{"compound": "BaB6", "space_group": "Pm-3m", "method": "revPBE0", "volume of the unit cell [Å³]": 77.99, "number of formula units Z": 1}
{"compound": "Ag2PdO2", "space_group": "Immm", "method": "PET-OMat-S (machine-learned potential)", "volume of the unit cell [Å³]": 137.4, "number of atoms in the cell": 10}
{"compound": "La2PdNiSb2", "space_group": "P-6m2", "method": "PBEsol", "volume of the unit cell [Å³]": 142.8, "number of formula units Z": 1}
{"compound": "TiMo3", "space_group": "R-3m", "method": "r²SCAN", "volume of the unit cell (hexagonal axes, Z = 3) [Å³]": 187.9, "volume per atom [Å³]": 15.66}
{"compound": "filled skutterudite UFe4P12", "method": "r²SCAN", "volume of the unit cell [Å³]": 464.8, "number of formula units Z": 2, "volume per atom [Å³]": 13.67}
{"compound": "GdPaSn2V8O28", "space_group": "P-1", "method": "r²SCAN", "volume of the unit cell [Å³]": 1390, "number of atoms in the cell": 80}
{"compound": "Cs2SiP2", "space_group": "Ibam", "method": "r²SCAN", "volume of the unit cell [Å³]": 668.8, "number of formula units Z": 4, "volume per atom [Å³]": 33.44}
{"compound": "In4Sb3As", "space_group": "P-43m", "method": "PBEsol", "volume of the unit cell [Å³]": 261.4, "number of formula units Z": 1}
{"compound": "Co4Ni5PtCu2", "space_group": "I4/mmm", "method": "PBEsol", "volume of the unit cell [Å³]": 263.5, "number of formula units Z": 2}
{"compound": "TiBiSc2O6", "space_group": "R32", "method": "PW91", "volume of the unit cell (hexagonal axes) [Å³]": 385.4, "number of atoms in the cell": 30}
{"compound": "SrAl2ZrO6", "space_group": "R32", "method": "LDA", "volume of the unit cell (hexagonal axes, 30 atoms) [Å³]": 297.6}
{"compound": "4H-Cu", "method": "PBEsol", "volume of the unit cell [Å³]": 45.10, "number of atoms in the cell": 4}